Simulation summary

Sn7HfMg16Ge8P32 (I-4) by r²SCANh -> unit cell volume 2996 Å³, number of formula units Z 2, volume per atom 23.41 Å³
Nb2Ta5Ti5 (P-1) by r²SCAN -> unit cell volume 211.9 Å³, number of atoms in the cell 12, volume per atom 17.66 Å³
SnPb4TeS4 (R3m) by r²SCANh -> unit cell volume (hexagonal axes, 30 atoms) 826.8 Å³
Ir3MoTi3Hf (C2/c) by GGA-PBEsol -> unit cell volume 488.4 Å³, number of formula units Z 4, volume per atom 15.26 Å³
AlGaO3 (Pmn21) by HSE -> unit cell volume (10 atoms) 142.7 Å³
GaFeHf4 (P4/mcc) by MACE-MPA-0 (machine-learned potential) -> unit cell volume (12 atoms) 230.9 Å³
Ca2SeF2 (I4/mmm) by r²SCAN -> unit cell volume (10 atoms) 175.7 Å³
MoS3 (Pbcn) by HISS (remark: doubtful: it relaxed to a cell whose proportions differ from the given one's by over 8%) -> unit cell volume 813.0 Å³, number of formula units Z 8
GaHf3N (Cmcm) by r²SCAN -> unit cell volume 325.8 Å³, number of formula units Z 4, volume per atom 16.29 Å³
Mg3O2Se (Cc) by SCAN+rVV10 -> unit cell volume 363.9 Å³, number of formula units Z 4
TiHfCN (P3m1) by GGA-PBE -> unit cell volume 45.98 Å³, number of atoms in the cell 4
HgMo3Te2Se4 (P-6m2) by r²SCAN+rVV10 -> unit cell volume (10 atoms) 229.6 Å³
Ni3V4 (P6/mmm) by r²SCAN+rVV10 -> unit cell volume (Z = 1) 82.70 Å³
AuCuBeSiSe4 (I-4) by SCAN -> unit cell volume 332.8 Å³, number of atoms in the cell 16, volume per atom 20.80 Å³
SnPd2K2 (Immm) by r²SCAN+rVV10 -> unit cell volume 268.1 Å³, number of formula units Z 2
VPb2ScO6 (P4/mmm) by GGA-PBE -> unit cell volume (10 atoms) 128.8 Å³
Sn3Ru2CoSc3 (P-62m) by r²SCAN -> unit cell volume 162.9 Å³, number of atoms in the cell 9
cubic CoSe2 (Pa-3) by rVV10 -> unit cell volume (Z = 4) 210.6 Å³
ZrN (P63/mmc) by GGA-PBEsol -> unit cell volume (Z = 2) 47.20 Å³
Ta3SbSe10 (P4mm) by GGA-PBEsol -> unit cell volume (14 atoms) 598.6 Å³
Al20Hf2Ba (Fd-3m) by r²SCAN -> unit cell volume 3367 Å³, number of atoms in the cell 184
SnPb2SSe2 (I4mm) by GGA-PBEsol -> unit cell volume (Z = 2) 321.6 Å³, volume per atom 26.80 Å³
β-YF3 by r²SCAN -> unit cell volume (16 atoms) 191.5 Å³, volume per atom 11.97 Å³
In5PtHf (P4/mmm) by r²SCAN+rVV10 -> unit cell volume (Z = 1) 152.5 Å³
RhCu2In (P4/mmm) by DFT-LDA -> unit cell volume (4 atoms) 54.38 Å³, volume per atom 13.60 Å³
Cr2TaNbC4 (R-3m) by r²SCAN (remark: doubtful) -> unit cell volume (hexagonal axes, 24 atoms) 245.5 Å³
Au8Sn (I4/mmm) by HSE03 -> unit cell volume 327.1 Å³, number of atoms in the cell 18
AuCoSr4 (P4/mmm) by GGA-PBEsol -> unit cell volume (Z = 1) 197.0 Å³
inverse Heusler Mn2FeAl (F-43m) by r²SCAN (remark: doubtful) -> unit cell volume (16 atoms) 213.9 Å³, volume per atom 13.37 Å³
CoRhAg (Pmm2) by GGA-PBEsol -> unit cell volume 82.55 Å³, number of atoms in the cell 6
SnKH (Ama2) by GGA-PBEsol -> unit cell volume 319.8 Å³, number of atoms in the cell 12
Mo3Mn2O11 (C2) by r²SCAN+U -> unit cell volume (32 atoms) 620.8 Å³